- Ac2Sc2Ge2C (space group I4/mmm): r2SCAN meta-GGA Ac 6d PDOS per atom integrated over occupied states 2.1, Ac 5f PDOS per atom integrated over occupied states 0.4, occupied Ac 5f band center relative to the Fermi level -2.82 eV, Sc 3d PDOS per atom integrated over occupied states 1.7, Ge 4s PDOS per atom integrated over occupied states 1.4, occupied Ge 4s band center relative to the Fermi level -8.06 eV
- Ni5Zn2Al (space group I4/mmm): r2SCAN meta-GGA Ni 3d PDOS per atom integrated over occupied states 9.0, occupied Ni 3d band center relative to the Fermi level -1.86 eV, Zn 3d PDOS per atom integrated over occupied states 10, occupied Zn 3d band center relative to the Fermi level -7.53 eV, Al 3p PDOS per atom integrated over occupied states 2.6, occupied Al 3p band center relative to the Fermi level -4.19 eV
- LaNiAg2 (space group Cmcm): r2SCAN meta-GGA Ag 4d PDOS per atom integrated over occupied states 9.8, occupied Ag 4d band center relative to the Fermi level -5.01 eV
- C10H22N4S2 (space group P21/c): r2SCAN+rVV10 S 3p PDOS per atom integrated over occupied states 4.4, centroid of the occupied S 3p PDOS (E_VBM = 0) -1.61 eV
- C8H12MgN2O8 (space group P21/c): r2SCAN+rVV10 O 2p PDOS per atom integrated over occupied states 4.9, centroid of the occupied O 2p PDOS (E_VBM = 0) -3.46 eV
- Ti2CrNiRh2Al2 (space group P-4m2): r2SCAN meta-GGA Ti 3d PDOS per atom integrated over occupied states 2.8, occupied Ti 3d band center relative to the Fermi level -2.58 eV, Cr 3d PDOS per atom integrated over occupied states 5.2, occupied Cr 3d band center relative to the Fermi level -2.26 eV, Ni 3d PDOS per atom integrated over occupied states 8.9, occupied Ni 3d band center relative to the Fermi level -2.42 eV
- TaVNi14 (space group P4/mmm): r2SCAN meta-GGA Ta 5d PDOS per atom integrated over occupied states 4.2, occupied Ta 5d band center relative to the Fermi level -3.75 eV, V 3d PDOS per atom integrated over occupied states 3.9, occupied V 3d band center relative to the Fermi level -2.73 eV, Ni 3d PDOS per atom integrated over occupied states 8.8, occupied Ni 3d band center relative to the Fermi level -2.27 eV
- Cs2PbBr3Cl (space group Immm): r2SCAN+rVV10 Cs 5p PDOS per atom integrated over occupied states 6.0, centroid of the occupied Cs 5p PDOS (E_VBM = 0) -7.84 eV, Pb 6s PDOS per atom integrated over occupied states 1.9, centroid of the occupied Pb 6s PDOS (E_VBM = 0) -6.70 eV, Pb 6p PDOS per atom integrated over occupied states 1.4, Br 4p PDOS per atom integrated over occupied states 5.6
- NpTe3 (space group Cmcm): r2SCAN+rVV10 Np 6d PDOS per atom integrated over occupied states 2.2, Np 5f PDOS per atom integrated over occupied states 4.2, occupied Np 5f band center relative to the Fermi level -0.78 eV, Te 5s PDOS per atom integrated over occupied states 1.8, occupied Te 5s band center relative to the Fermi level -11.21 eV, Te 5p PDOS per atom integrated over occupied states 4.1
- HgZnNi2F8 (space group Cmmm): r2SCAN+U Hg 5d PDOS per atom integrated over occupied states 9.9, centroid of the occupied Hg 5d PDOS (E_VBM = 0) -3.87 eV, Zn 3d PDOS per atom integrated over occupied states 10, centroid of the occupied Zn 3d PDOS (E_VBM = 0) -3.27 eV, Ni 3d PDOS per atom integrated over occupied states 8.1, centroid of the occupied Ni 3d PDOS (E_VBM = 0) -1.82 eV
- Ir2CuAl8 (space group Immm): r2SCAN meta-GGA Ir 5d PDOS per atom integrated over occupied states 8.2, occupied Ir 5d band center relative to the Fermi level -3.84 eV, Cu 3d PDOS per atom integrated over occupied states 9.7, occupied Cu 3d band center relative to the Fermi level -3.89 eV, Al 3p PDOS per atom integrated over occupied states 2.2, occupied Al 3p band center relative to the Fermi level -4.51 eV
- Cs3K3CaI8 (space group R-3m): r2SCAN+rVV10 Cs 5p PDOS per atom integrated over occupied states 6.0, centroid of the occupied Cs 5p PDOS (E_VBM = 0) -7.00 eV, K 3p PDOS per atom integrated over occupied states 6.0, centroid of the occupied K 3p PDOS (E_VBM = 0) -12.27 eV, I 5p PDOS per atom integrated over occupied states 5.7, centroid of the occupied I 5p PDOS (E_VBM = 0) -0.59 eV
- SrScPt2 (space group R-3m): r2SCAN meta-GGA Sc 3d PDOS per atom integrated over occupied states 1.7, occupied Sc 3d band center relative to the Fermi level -2.90 eV, Pt 5d PDOS per atom integrated over occupied states 9.2, occupied Pt 5d band center relative to the Fermi level -3.13 eV
- Tl2Sn2Se3 (space group C2/m): r2SCAN+rVV10 Tl 6s PDOS per atom integrated over occupied states 1.8, occupied Tl 6s band center relative to the Fermi level -5.54 eV, Tl 6p PDOS per atom integrated over occupied states 1.2, Sn 5s PDOS per atom integrated over occupied states 1.8, occupied Sn 5s band center relative to the Fermi level -6.45 eV, Sn 5p PDOS per atom integrated over occupied states 1.8
- Dy2Co(SO4)2(TeO3)2 (space group P-1): r2SCAN+U Te 5p PDOS per atom integrated over occupied states 1.9, centroid of the occupied Te 5p PDOS (E_VBM = 0) -4.42 eV, S 3p PDOS per atom integrated over occupied states 1.2, centroid of the occupied S 3p PDOS (E_VBM = 0) -7.18 eV, O 2p PDOS per atom integrated over occupied states 4.9, centroid of the occupied O 2p PDOS (E_VBM = 0) -3.42 eV
- Zr4Cr2Ge5 (space group Ibam): r2SCAN meta-GGA Ge 4p PDOS per atom integrated over occupied states 3.0, occupied Ge 4p band center relative to the Fermi level -3.26 eV